DFT results

When Ag$_8$SiTe$_6$ (Pmn2$_1$, orthorhombic) is calculated with r2SCAN+rVV10, the m*$_h$,b is 0.85 m_e, the hole effective mass along the c axis is 1.2 m_e and the a-axis hole effective mass is 1.9 m_e.

We ran PET-OMAD-S (machine-learned potential) on a (101̄0) slab of Cd₃SSeTe (No. 186) (7.5 Å thin film) and found that its surface energy per unit area is 0.2 J/m^2.

We ran r2SCAN on the Y-Cu-Al compound Y$_3$Cu$_2$Al$_9$ (Immm, orthorhombic) and found that its C$_{11}$ is 175 GPa, its C$_{12}$ is 55.8 GPa, its C$_{13}$ is 45.7 GPa, its C$_{22}$ is 158 GPa, its C$_{23}$ is 49.8 GPa and its C$_{33}$ is 167 GPa.

We ran r2SCAN+rVV10 with HSE06 band edges on a film of trigonal lanthanum oxide (0001) on BaB$_2$Se$_6$ (001) and found that its valence band offset (La$_2$O$_3$ relative to BaB$_2$Se$_6$) is -1.16 eV and its conduction band offset (La$_2$O$_3$ relative to BaB$_2$Se$_6$) is 1.53 eV.

When C on Si's site in amorphous ZrSiO4 (mean over sites) is calculated with HSE06 (remark: this method failed its lab check; a learned potential made the glass), the (−2/0) thermodynamic transition level above the valence band edge is 4.50 eV and the (−2/0) thermodynamic transition level below the conduction band edge is 1.07 eV.

When the Hf-Zr-Mn compound Hf$_6$Zr$_2$Mn (P$\bar{6}$2m, hexagonal) is calculated with r2SCAN, the average Hf Bader charge is 0.29 e, the average Zr Bader charge is -0.30 e and the average Mn Bader charge is -1.17 e.

We ran r2SCAN+rVV10 on Ti2SeS3 (Pm) and found that its real part ε$_1$ of the complex permittivity for 633 nm light is 3.1 and its imaginary part of the dielectric function at 633 nm is 18.

When the lanthanum platinum phosphide LaPtP (P6$_3$/mmc, hexagonal) is calculated with r2SCAN, the calculated VBM–CBM gap is 0.0 eV.

We ran HSE06 on the Sr-Ca-Pd-Bi compound Sr$_2$CaPd$_3$Bi$_4$ (P$\bar{4}$m2, tetragonal) and found that its calculated VBM–CBM gap is 0.0 eV.

We ran r2SCAN on the Hf-Fe-Au compound Hf$_2$FeAu (P4/mmm, tetragonal) and found that its bare plasma frequency ω$_{pl}$ is 4.50 eV, its square root of the mean-square Fermi velocity is 4.80 ×10⁵ m/s, its ρ$_0$ × λ is 12.5 ×10⁻¹⁶ Ω m², its lowest plasma frequency ω$_p$ is 2.75 eV, its maximum plasma frequency is 5.15 eV and its resistivity–mean free path product along the best axis is 9.74 ×10⁻¹⁶ Ω m².

We ran HSEsol, of the electrons alone, at long wavelengths on Mg5Te4S (I-4m2) and found that its n$_{max}$ − n$_{min}$ is 0.015 and its real part of the refractive index is 2.208.

When chalcopyrite MgSnAs$_2$ (I$\bar{4}$2d, tetragonal) is calculated with AMSET without the carriers' screening of phonons (r2SCAN's bands fitted to HSE06's, with spin-orbit coupling), the Seebeck coefficient calculated with AMSET at 900 K and an electron concentration of 10¹⁹ cm⁻³ is -171 uV/K, the polar optical phonon scattering rate of electrons in the pure crystal at 900 K is 37.8 per ps and the ratio of POP to total scattering rate for electrons in the pristine crystal at T = 900 K is 93 %.

When Mn5(HAsO4)2(AsO4)2·10H2O (P-1) is calculated with r2SCAN+U, the depth of the opposite-spin VBM below the overall VBM is 0.04 eV and the energy of the other spin channel's band edge above the conduction band minimum is 0.02 eV.

We ran r2SCAN on the (0001) surface of Sc3O (P63/mcm) (ending in O over 3 Sc) and found that its workfunction is 3.7 eV.

When the cesium lead bismuth bromide CsPb$_2$BiBr$_8$ (P2/m, monoclinic) is calculated with r2SCAN+rVV10 shifted to the HSE06 gap, the direct optical absorption onset E$_{onset}$ at 1 μm⁻¹ is 3.15 eV, the calculated energy difference ΔE (absorption onset minus band gap) is 0.25 eV, the direct optical absorption onset E$_{onset}$ at 10 μm⁻¹ is 3.44 eV, the direct absorption coefficient at 589 nm is 0.00 per μm and the ideal solar cell efficiency for a 0.5 μm thick absorber with direct absorption only is 2.8 %.

We ran r2SCAN+rVV10 with HSE06 band edges on the point defect F$_{\mathrm{Se}}$ in MgCdTeSe (R3m, rhombohedral) (under the most favorable growth conditions for the defect) and found that its ΔH$_f$ (E$_F$ = E$_{VBM}$ + E$_g$/2) is 1.80 eV.

We ran r2SCAN on the In-Sn compound In$_3$Sn (P4/mmm, tetragonal) and found that its calculated band gap with SOC is 0.00 eV. When In3Sn (I4/mmm) is measured, the band gap is 0 eV (a metal, no gap).

We ran r2SCAN+rVV10 on Sn$_4$SbTe$_5$ (I4/m, tetragonal) and found that its atomic volume is 31 A^3/atom.

When Ir2AgZn3 (Cmmm) is calculated with r2SCAN, the C$_{11}$ is 305 GPa, the C$_{12}$ is 95.9 GPa, the C$_{13}$ is 160 GPa, the C$_{22}$ is 275 GPa, the C$_{23}$ is 157 GPa and the C$_{33}$ is 246 GPa.

When the (010) facet of indium palladium antimonide InPd$_4$Sb$_3$ (Imm2, orthorhombic) (5.6 Å thick layer) is calculated with MS-B86bl (remark: doubtful: it includes the strain energy of another functional's geometry), the surface energy per unit area is 1.1 J/m^2.

When the cesium iridium phosphide CsIrP (P4/nmm, tetragonal) is calculated with r2SCAN+rVV10, the bulk resistivity times mean free path along the axis where the product is largest is 190 ×10⁻¹⁶ Ω m² and the current spin polarization is -11 %.

When S on Zn's site in Cd4ZnS5 (R3m) is calculated with HSE06 (remark: further charges may be stable), the (0/+1) thermodynamic transition level above the valence band edge is 0.59 eV, the (0/+1) thermodynamic transition level below the conduction band edge is 1.61 eV, the (−2/0) thermodynamic transition level above the valence band edge is 1.95 eV and the (−2/0) thermodynamic transition level below the conduction band edge is 0.25 eV.

When the point defect Ga$_{\mathrm{Sn}}$ (site 2 of 3) in magnesium tin telluride MgSn$_5$Te$_6$ (C2/m, monoclinic) (1 out of 15) is calculated with HSE06 (remark: doubtful: it includes the strain energy of another functional's geometry), the substitution energy is 0.3 eV.

When Ba3MgRuIrO9 (P-3m1) is calculated with r2SCAN, the energy above the convex hull is 3 meV/atom, the cohesive energy is 5.36 eV atom⁻¹, the ρ is 7.07 g/cm^3 and the formation enthalpy with spin-orbit coupling is -2.251 eV atom⁻¹.

We ran LDA on the potassium copper sulfide KCuS (Cmcm, orthorhombic) and found that its frequency of the lowest Γ-point optical mode (negative values denote imaginary frequencies) is 57.55 1/cm.

When Rb$_3$Y$_2$SbTe$_6$ (C2/m, monoclinic) is calculated with r2SCAN+rVV10, the calculated spin-orbit-corrected direct band-gap energy is 2.05 eV.

When the Y-Zn-Al compound YZn$_2$Al (Cmcm, orthorhombic) is calculated with r2SCAN, the C$_{44}$ is 35.7 GPa, the C$_{55}$ is 50.1 GPa and the C$_{66}$ is 54.0 GPa.

We ran HSE06+D3 on the thallium manganese telluride Tl$_2$MnTe$_2$ (R$\bar{3}$m, rhombohedral) (remark: the magnetic order is undecided) and found that its highest magnetic moment on any atom is 4.53 μ_B, its magnetic polarization J is 0.00 T and its energy advantage of parallel spin alignment over the best alternative arrangement is -9 meV per magnetic atom.

When Amm2 BaTiO3(100) on P-43m Cu3TaS4(100) is calculated with r2SCAN+rVV10, the shortest nearest-neighbour distance across the interface is 1.86 Å.

When Al substituting for Si in LaAg2Si2 (I4/mmm) (1 in 10) is calculated with r2SCAN, the unit-cell parameter a is 4.316 Å, the c is 10.69 Å, the mean distance between the dopant and its 5 nearest neighbours is 2.580 Å and the volumetric strain based on volume per atom is 0.664 %.

We ran r2SCAN with HSE06 band edges on W vacancy in Lu2WO6 (P212121) and found that its (−1/+1) thermodynamic transition level above the valence band edge is 1.85 eV, its (−1/+1) thermodynamic transition level below the conduction band edge is 3.12 eV, its (−4/−3) thermodynamic transition level above the valence band edge is 2.78 eV, its (−4/−3) thermodynamic transition level below the conduction band edge is 2.18 eV, its (−6/−4) thermodynamic transition level above the valence band edge is 3.31 eV and its (−6/−4) thermodynamic transition level below the conduction band edge is 1.66 eV.

We ran PBEsol with spin–orbit coupling on the hafnium tantalum carbide HfTa$_3$C$_4$ (Pm$\bar{3}$m, cubic) and found that its λ$_e$-ph is 0.66, its share of the total EPC constant due to the three lowest-frequency phonon branches is 30 %, its superconducting T$_c$ is 5.2 K, its T$_c$^aniso is 5.6 K, its McMillan T$_c$ is 6.3 K and its T$_c$^AD is 6.5 K.